First-principles data

Formula & Space group & Theory & Re ε$_{r}$ at 633 nm wavelength & Imaginary dielectric function ε$_{2}$(633 nm) \\
\hline
MoPd4Au & Pmmm & r²SCAN & -8.8 & 36 \\
GaInTi$_{6}$ & P$\bar{6}$m2 & r²SCAN & 1.2 & 24 \\
BaCaRh2Ge2 & P4mm & r2SCAN+rVV10 & 0.54 & 17 \\
InAu$_{4}$Sc & C2/m & r²SCAN & -5.7 & 25 \\
eta-Ni$_{3}$Ti & - & r²SCAN & 14 & 53 \\
SnAgTb & P6$_{3}$mc & r²SCAN & 11 & 34 \\
Sr2PtScO6 & Fm-3m & r²SCAN & 4.0 & 0.99 \\
Pd5Al2Ge & Pbam & r²SCAN & -3.8 & 15 \\
Ga$_{4}$YCa & P6/mmm & r²SCAN & 1.2 & 18 \\
InCu$_{2}$Sc$_{2}$ & P4/mbm & r²SCAN & -2.2 & 16 \\
NbRh$_{2}$Ge & I4/mmm & r²SCAN & 10 & 25 \\
ThGa & Pnma & r²SCAN & -0.51 & 28 \\
Al$_{2}$Mo$_{2}$Hf & P4/mbm & r²SCAN & 13 & 17 \\
Pt$_{6}$Ca$_{2}$Ge$_{3}$ & P$\bar{6}$2m & r²SCAN & -0.07 & 16 \\
Sn$_{2}$Ag$_{3}$Sr$_{2}$ & C2/m & r²SCAN & -4.1 & 18 \\
Ir$_{2}$SrBa & Amm2 & r²SCAN & 8.5 & 13 \\
CuHfY & I4/mmm & r²SCAN & 1.8 & 17 \\
Al$_{2}$ZnCu$_{5}$ & I4/mmm & r²SCAN & -7.4 & 7.0 \\
Cu$_{5}$SrSi$_{2}$ & Immm & r²SCAN & -6.3 & 12 \\
ZnPdSr & P6$_{3}$/mmc & r²SCAN & -7.1 & 12 \\
Ag2In6Sn & C2/m & r²SCAN & -26 & 20 \\
In$_{2}$Sc$_{5}$ & R$\bar{3}$m & r²SCAN & -0.11 & 20 \\
NiS$_{2}$ & R$\bar{3}$m & r2SCAN+rVV10 & 3.1 & 25 \\
Ag$_{5}$Ni$_{2}$Y$_{4}$ & P2/m & r²SCAN & -6.6 & 16 \\
Rh2TiGe & I4/mmm & r²SCAN & 18 & 24 \\
CaPd2In2 & P4/nmm & r²SCAN & -12 & 10 \\
AlIn$_{2}$ZnBa & I$\bar{4}$m2 & r²SCAN & -1.1 & 28 \\
GaPt$_{6}$Si & I$\bar{4}$2m & r²SCAN & 5.5 & 28 \\
In3SbS2 & Pmn21 & r2SCAN+rVV10 & 4.0 & 12 \\
PdPt3Ga4 & R3 & r²SCAN & 8.9 & 19 \\
shandite-type SnInCo$_{3}$S$_{2}$ & - & r²SCAN & 5.8 & 14 \\
Dy2Pd2In & P4/mbm & r²SCAN & -2.1 & 14 \\